Crystal, Symmetry, Theory, Result
Ag2SiO5, "P4/mmm, #123", r²SCAN, unit-cell volume 117.3 Å³; number of atoms in the cell 8; volume per atom 14.66 Å³
W2Ti2C3Si, "P-3m1, #164", r²SCAN, unit-cell volume (16 atoms) 184.1 Å³
Ag2Au3Sn, C2, r²SCAN, unit-cell volume (Z = 2) 220.5 Å³; volume per atom 18.37 Å³
ZnGePAs, I212121, PET-OMAD-S (machine-learned potential), unit-cell volume (Z = 4) 335.9 Å³
BaSr7Si4O16, "P1, #1", r²SCAN, unit-cell volume 397.0 Å³; number of atoms in the cell 28; volume per atom 14.18 Å³
Cu3Rh, "Pm-3m, #221", PBE, unit-cell volume (Z = 1) 50.89 Å³
Ga, Cmce, PBE, unit-cell volume (8 atoms) 164.3 Å³; volume per atom 20.53 Å³
HfZrN2, "Fdd2, #43", PET-MAD-S 1.6 (machine-learned potential), unit-cell volume (64 atoms) 753.9 Å³